Computed values

| formula | space group | observed | functional | result |
|---|---|---|---|---|
| CuCr2S4 | Pbam | CuCr2S4 (normal spinel, Fd-3m): saturation moment per atom 0.654 μB | PBE | largest site-resolved magnetic moment 2.53 μB; magnetic polarization J 0.51 T; magnitude of the spin polarization at the Fermi level 82 %; energy of the lowest non-ferromagnetic order relative to the ferromagnetic state 63 meV per magnetic atom |
| monoclinic Cs2H2O11S3 | C2 | - | HSE06 | theoretical smallest direct gap 7.38 eV |